| Formula | Space group | Theory | Result | experiment |
|---|---|---|---|---|
| Sr2CoN | P4/mmm | r2SCAN+rVV10 | shear modulus 27.3 GPa; Young's modulus 70.5 GPa; Poisson ratio 0.29; density 4.12 g/cm³; hydrostatic bulk modulus 53.3 GPa; universal anisotropy index 4.8 | - |
| NbVNi6 | Pmm2 | r2SCAN meta-GGA | shear modulus 85.2 GPa; Young's modulus 228 GPa; Poisson ratio 0.34; density 8.98 g/cm³; hydrostatic bulk modulus 234 GPa; universal anisotropy index 0.51 | - |
| Na2ZnGeO4 | P2/m | r2SCAN meta-GGA | shear modulus 72 GPa; Young's modulus 182 GPa | - |
| Pd3B | P6322 | r2SCAN meta-GGA | shear modulus 49.1 GPa; Young's modulus 135 GPa; Poisson ratio 0.38; density 10.3 g/cm³; hydrostatic bulk modulus 184 GPa; universal anisotropy index 0.10 | Pd3B (Pnma): density 10.925 g/cm³ (X-ray) |
| NdCuSi | P63/mmc | r2SCAN meta-GGA | shear modulus 52.2 GPa; Young's modulus 132 GPa; Poisson ratio 0.27; density 6.43 g/cm³; hydrostatic bulk modulus 92.7 GPa; universal anisotropy index 0.69 | - |
| Au4Ga3Sb3 | P3m1 | r2SCAN meta-GGA | shear modulus 11.3 GPa; Young's modulus 32.6 GPa; Poisson ratio 0.44; density 10.2 g/cm³; hydrostatic bulk modulus 85.3 GPa; universal anisotropy index 1.7 | - |
| ZnAl14Si | Amm2 | r2SCAN meta-GGA | shear modulus 33.2 GPa; Young's modulus 88.8 GPa; Poisson ratio 0.34; density 3.11 g/cm³; hydrostatic bulk modulus 90.2 GPa; universal anisotropy index 0.08 | - |
| Zr6AlO | R-3 | r2SCAN meta-GGA | shear modulus 44 GPa; Young's modulus 117 GPa | - |
| Sr2PtSi2 | C2/m | r2SCAN meta-GGA | shear modulus 26.2 GPa; Young's modulus 68.3 GPa; Poisson ratio 0.30; density 5.81 g/cm³; hydrostatic bulk modulus 55.6 GPa; universal anisotropy index 1.4 | - |
| HgSn3SbAs | P21/m | r2SCAN+rVV10 | shear modulus 20.6 GPa; Young's modulus 54.8 GPa; Poisson ratio 0.33; density 7.90 g/cm³; hydrostatic bulk modulus 53.8 GPa; universal anisotropy index 3.0 | - |
| LaMg2Ga2 | I4/mmm | r2SCAN meta-GGA | shear modulus 45.3 GPa; Young's modulus 108 GPa; Poisson ratio 0.19; density 4.74 g/cm³; hydrostatic bulk modulus 59.0 GPa; universal anisotropy index 0.19 | - |
| Co8Ni | I4/mmm | r2SCAN meta-GGA | shear modulus 103 GPa; Young's modulus 265 GPa; Poisson ratio 0.28; density 9.04 g/cm³; hydrostatic bulk modulus 205 GPa; universal anisotropy index 1.4 | - |